Simulation summary

| Compound | Space group | Theory | Remark | B/G | P-wave velocity V$_P$ [km s⁻¹] | Transverse acoustic velocity [km s⁻¹] | Debye velocity [km s⁻¹] | θ$_D$ [K] | Minimum lattice contribution to the thermal conductivity [W/(m K)] | measured |
|---|---|---|---|---|---|---|---|---|---|---|
| Mg$_2$Ir$_2$Al | No. 127 | DFT-r2SCAN | metallic, and in good metals electrons carry most of the heat | 2.14 | 4.81 | 2.58 | 2.88 | 335 | 0.85 | - |
| LaY3Ag4 | P4/mmm | DFT-r2SCAN | metallic, and in good metals electrons carry most of the heat | 2.68 | 3.79 | 1.89 | 2.12 | 217 | 0.50 | - |
| CoGa(BO$_3$)$_2$ | No. 148 | r²SCAN+U | - | 1.67 | 9.05 | 5.22 | 5.79 | 855 | 2.7 | - |
| LaMnRhGe$_2$ | No. 119 | DFT-r2SCAN | metallic, and in good metals electrons carry most of the heat | 1.76 | 4.93 | 2.80 | 3.12 | 348 | 0.83 | - |
| Sc5Pd4Zn | P4/mmm | DFT-r2SCAN | metallic, and in good metals electrons carry most of the heat | 3.13 | 4.89 | 2.31 | 2.60 | 296 | 0.77 | - |
| La$_2$Pt$_3$ZnGa$_4$ | No. 115 | DFT-r2SCAN | metallic, and in good metals electrons carry most of the heat | 4.81 | 3.82 | 1.54 | 1.74 | 192 | 0.53 | - |
| CuInS$_2$ | No. 160 | DFT-r2SCAN | - | 2.95 | 4.55 | 2.20 | 2.47 | 265 | 0.65 | CuInS2 (chalcopyrite, I-42d): Debye temperature = 273 K (low-temperature limit, T to 0 K) |
| LaGaBiSb | No. 20 | r²SCAN+rVV10 | metallic, and in good metals electrons carry most of the heat | 1.67 | 3.75 | 2.16 | 2.40 | 234 | 0.48 | - |
| PrBi | No. 225 | r²SCAN+rVV10 | metallic, and in good metals electrons carry most of the heat | 1.68 | 3.46 | 1.99 | 2.21 | 202 | 0.39 | - |
| Ca$_2$RhAl$_3$ | No. 194 | DFT-r2SCAN | metallic, and in good metals electrons carry most of the heat | 1.48 | 6.27 | 3.74 | 4.14 | 457 | 1.1 | - |
| Ba$_2$AgTaO$_6$ | No. 225 | DFT-r2SCAN | - | 1.92 | 5.52 | 3.06 | 3.41 | 419 | 1.1 | - |
| La$_5$Sn | No. 65 | DFT-r2SCAN | metallic, and in good metals electrons carry most of the heat | 1.80 | 2.97 | 1.68 | 1.86 | 171 | 0.33 | - |
| Mg$_4$PtGa$_3$ | No. 25 | DFT-r2SCAN | metallic, and in good metals electrons carry most of the heat | 2.06 | 4.22 | 2.29 | 2.56 | 289 | 0.70 | - |
| TbCu(SO4)(OH)3 | Pnma | DFT-r2SCAN | - | 2.21 | 5.54 | 2.95 | 3.29 | 446 | 1.3 | - |